First-principles data

Y4N2Te2S (C2/m, #12) / HSE06 with spin–orbit coupling / undoped Seebeck coefficient (best conducting, 900 K): 71 μV/K / undoped Seebeck coefficient (second, 900 K): 198 μV/K / undoped Seebeck coefficient (third, 900 K): 562 μV/K
RbBaScSi3O9 (P21/c), Rb on Ba's site / r2SCAN with HSE06 band edges (remark: further charges may be stable) / emission width at 300 K (electron capture at charge 0): 0.84 eV
GaZrSbO6 (P42nm, #102), at 300 K / r2SCAN meta-GGA / median free path (heat carriers): 36 nm / median speed (heat carriers): 3.7 km/s / median lifetime (heat carriers): 9.1 ps
UPd2Al3 (P6/mmm, #191) / PET-OMat-S (machine-learned potential) (remark: not the ground state) / shear modulus (Hill average): 61.82 GPa / Young's modulus (Hill average): 157.9 GPa / elastic constant C11: 183.9 GPa / elastic constant C12: 75.93 GPa / elastic constant C13: 78.65 GPa / elastic constant C33: 233.3 GPa
Mg(NH3)2Br2 (Pnma, #62) / r2SCAN+rVV10 shifted to the HSE06 gap / refractive index at long wavelengths: 1.69 / electronic permittivity: 2.86 / refractive index at 589 nm: 1.71 / birefringence at long wavelengths: 0.023 / birefringence at 589 nm: 0.024 / Abbe number: 43
ScGaGe2 (I4/mmm, #139) / r2SCAN meta-GGA / quadrupole coupling size (Ga): 33.6 MHz / highest NQR line (Ga): 16.8 MHz / field gradient Vzz (Ge): -7.03 ×10²¹ V/m² / field gradient's asymmetry (Ge): 0.00 / quadrupole coupling size (Ge): 33.3 MHz / highest NQR line (Ge): 5.55 MHz
CaIrF6 (R-3) / r2SCAN meta-GGA / shear modulus: 12.3 GPa / Young's modulus: 28.9 GPa / Poisson ratio: 0.17 / density: 4.81 g/cm³ / hydrostatic bulk modulus: 11.7 GPa / universal anisotropy index: 7.6
Sr4ZnIr3O12 (P-1, #2) / r2SCAN meta-GGA / mean Bader charge (Sr): 1.64 e / mean Bader charge (Zn): 1.44 e / mean Bader charge (Ir): 1.91 e / mean Bader charge (O): -1.14 e